{"formula": "Nb₃TaAs₂P₂", "sg": "Cm", "xc": "r2SCAN", "volume of the conventional unit cell (16 atoms) [Å³]": 267.2}
{"formula": "Ti₂SnPb₃O₉", "sg": "Cm", "xc": "r²SCAN+SOC", "volume of the conventional unit cell [Å³]": 392.5, "number of atoms in the cell": 30}
{"formula": "Hg₃SSe₂", "sg": "P3m1", "xc": "PET-OMat-S (machine-learned potential)", "volume of the conventional unit cell [Å³]": 354.6, "number of atoms in the cell": 12}
{"formula": "HgCu₂SiSe₄", "sg": "I4̄2m", "xc": "vdW-DF2", "volume of the conventional unit cell (Z = 2) [Å³]": 412.0}
{"formula": "C₂F₆Se", "sg": "P2₁/m", "xc": "rev-vdW-DF2", "volume of the conventional unit cell (Z = 2) [Å³]": 256.6}
{"formula": "WTaC₂", "sg": "Pmm2", "xc": "LAK", "volume of the conventional unit cell [Å³]": 44.75, "number of formula units Z": 1}
{"formula": "GeHBr₃", "sg": "P6₃", "xc": "MACE-MPA-0+D3(BJ) (machine-learned potential)", "volume of the conventional unit cell (Z = 2) [Å³]": 306.2}
{"formula": "In₃Fe", "sg": "P4₂/mnm", "xc": "r²SCAN+rVV10", "remark": "doubtful: a missing or small moment may come from starting with too little spin, or none", "volume of the conventional unit cell [Å³]": 328.2, "number of atoms in the cell": 16, "volume per atom [Å³]": 20.51}
{"formula": "Be2SeS", "sg": "Imma", "xc": "SCAN+rVV10", "volume of the conventional unit cell [Å³]": 279.4, "number of formula units Z": 4, "volume per atom [Å³]": 17.47}
{"formula": "GaYSe₃", "sg": "P3m1", "xc": "r²SCAN+D3(BJ)", "volume of the conventional unit cell [Å³]": 132.4, "number of atoms in the cell": 5, "volume per atom [Å³]": 26.48}
{"formula": "In₃BiSe₆", "sg": "Pm", "xc": "rVV10", "volume of the conventional unit cell (Z = 1) [Å³]": 278.5, "volume per atom [Å³]": 27.85}
{"formula": "Y3LuPt4Sb4", "sg": "P-43m", "xc": "PBEsol", "volume of the conventional unit cell [Å³]": 275.9, "number of formula units Z": 1}
{"formula": "MgSeO", "sg": "P213", "xc": "PET-OMAD-S (machine-learned potential)", "volume of the conventional unit cell [Å³]": 176.6, "number of formula units Z": 4}
{"formula": "KInTe₂O₆", "sg": "Pnma", "xc": "RPBE", "volume of the conventional unit cell (Z = 4) [Å³]": 756.0}
{"formula": "Nb₂Ta₂Hf", "sg": "R3̄m", "xc": "r2SCAN", "volume of the conventional unit cell (hexagonal axes) [Å³]": 280.9, "number of formula units Z": 3, "volume per atom [Å³]": 18.73}
{"formula": "Ga₅InP₃As₃", "sg": "P3m1", "xc": "PET-OMat-S+D3(BJ) (machine-learned potential)", "volume of the conventional unit cell [Å³]": 269.1, "number of formula units Z": 1}